First-principles data

According to MACE-MPA-0 (machine-learned potential), Rh6TiW [P-6m2] has a unit cell volume of 114.7 Å³ and a number of formula units Z of 1.
According to r2SCAN, K9Se [P-3m1] has a cell volume V (Z = 1) of 686.2 Å³.
According to PBEsol, β-AgLi [Pm-3m] has a cell volume (Z = 1) of 30.07 Å³.
According to HSE06, wurtzite magnesium telluride has a unit cell volume of 135.3 Å³, a number of atoms in the cell of 4 and a volume per atom of 33.83 Å³.
At the PBEsol level, Al2InS6Sc [R3] shows a unit cell volume (hexagonal axes) of 573.4 Å³, a number of formula units Z of 3 and a volume per atom of 19.11 Å³.
At the r2SCAN+rVV10 level, Nb5Ni [Cmmm] shows a conventional cell volume of 199.4 Å³, a number of formula units Z of 2 and a volume per atom of 16.61 Å³.
At the r2SCAN+rVV10 level, Br5CdCs3 [I4/mcm] shows a conventional cell volume of 1408 Å³ and a number of formula units Z of 4.
According to HSE06, InK2NaSb2 [Cmce] has a cell volume V of 1641 Å³ and a number of formula units Z of 8.
At the PBEsol level, CaB2SiS6 [P1] shows a unit-cell volume of 176.9 Å³ and a number of formula units Z of 1.
According to PET-MAD-S 1.6 (machine-learned potential), AlO3Si [P-31m] has a conventional cell volume (10 atoms) of 107.2 Å³.
At the PBEsol level, AgTlSe2 [R-3m] shows a unit-cell volume (hexagonal axes, 12 atoms) of 270.7 Å³.
At the PBEsol level, wurtzite beryllium selenide shows a unit cell volume of 67.73 Å³ and a number of formula units Z of 2.